Calculated properties

[r²SCAN] NiO2Sr [No. 15]: volume of the unit cell = 234.4 Å³, number of formula units Z = 4, volume per atom = 14.65 Å³
[HSE] CGe3Pb2 [No. 156]: volume of the unit cell (6 atoms) = 145.2 Å³
[SCAN] antiperovskite CTlY3 [No. 221]: volume of the unit cell = 116.9 Å³, number of formula units Z = 1, volume per atom = 23.37 Å³
[PET-MAD-S 1.6 (machine-learned potential)] SiTa [No. 119]: volume of the unit cell (4 atoms) = 66.38 Å³
[r2SCAN+D3(BJ)-ATM] I2Sr [No. 61]: volume of the unit cell = 1001 Å³, number of atoms in the cell = 24
[r²SCAN] O4ThTi [No. 88]: volume of the unit cell (Z = 4) = 314.2 Å³
[r²SCAN] Au2Er2In [No. 127]: volume of the unit cell (10 atoms) = 226.2 Å³
[PET-MAD-S 1.6 (machine-learned potential)] La2Pd4CdPb [P-3m1]: volume of the unit cell = 177.2 Å³, number of atoms in the cell = 8, volume per atom = 22.15 Å³
[DFT-LDA] NbRu5C4 [P4/mmm]: volume of the unit cell (10 atoms) = 105.0 Å³
[r²SCAN] CuK2P [No. 63]: volume of the unit cell = 416.2 Å³, number of atoms in the cell = 16
[GGA-PBEsol] Al4O12Ti3 [No. 148]: volume of the unit cell (hexagonal axes) = 533.0 Å³, number of formula units Z = 3, volume per atom = 9.350 Å³
[r²SCAN] CGe2Si2Sn [No. 119]: volume of the unit cell (12 atoms) = 228.9 Å³, volume per atom = 19.07 Å³
[GGA-PBEsol] Zn2Mn3O5 [I4/mmm]: volume of the unit cell (Z = 2) = 204.8 Å³
[r²SCAN] MnOs3 [No. 194]: volume of the unit cell (8 atoms) = 108.6 Å³
[r2SCAN+D3(BJ)] B1 HK: volume of the unit cell (8 atoms) = 174.3 Å³
[PET-OMat-S (machine-learned potential)] CoV2 [No. 140]: volume of the unit cell = 152.1 Å³, number of formula units Z = 4